Calculated properties

Within r²SCAN, CaPdCu4 (space group P-6m2) is found to have a C11 of 158 GPa, a C12 of 75.0 GPa, a C13 of 81.4 GPa, a C33 of 213 GPa and a C44 of 45.1 GPa.

Within r²SCAN, HoMo6Se8 (space group R-3) is found to have a C15 of 2.9 GPa.

Sr5Ga2N4 (space group Cmce) was studied in r²SCAN, where its C11 equals 111 GPa, its C12 equals 34.3 GPa, its C13 equals 24.6 GPa, its C22 equals 114 GPa, its C23 equals 34.7 GPa and its C33 equals 101 GPa.

Within r2SCAN+rVV10, BaCdOSe (space group P63mc) is found to have a C11 of 91.0 GPa, a C12 of 50.9 GPa, a C13 of 37.8 GPa, a C33 of 63.2 GPa and a C44 of 25.1 GPa.